First-principles data

* Cs2S4Zn3 [#72]: r2SCAN+rVV10 average self-force constant of Cs 34 N/m, average self-force constant of Zn 104 N/m, average self-force constant of S 113 N/m
* Na8Sb4Sn [#227]: r2SCAN+rVV10 average self-force constant of Na 27 N/m, average self-force constant of Sn 131 N/m, average self-force constant of Sb 70 N/m
* AlHf2 [#140]: r2SCAN average self-force constant of Hf 127 N/m, average self-force constant of Al 147 N/m
* BrNdS [#14]: r2SCAN+rVV10 average self-force constant of Nd 133 N/m, average self-force constant of S 115 N/m, average self-force constant of Br 54 N/m
* FNa3O9Si3Sn [#12]: r2SCAN average self-force constant of Na 61 N/m, average self-force constant of Sn 454 N/m, average self-force constant of Si 763 N/m, average self-force constant of O 338 N/m, average self-force constant of F 80 N/m
* Fe2O7V2 [#12]: r2SCAN+U average self-force constant of Fe 123 N/m, average self-force constant of V 668 N/m, average self-force constant of O 223 N/m
* half-Heusler yttrium palladium bismuthide: r2SCAN average self-force constant of Y 111 N/m, average self-force constant of Pd 88 N/m, average self-force constant of Bi 119 N/m
* Co3H2K2O10V2 [#12]: r2SCAN+U average self-force constant of K 50 N/m, average self-force constant of Co 171 N/m, average self-force constant of V 766 N/m, average self-force constant of O 256 N/m, average self-force constant of H 266 N/m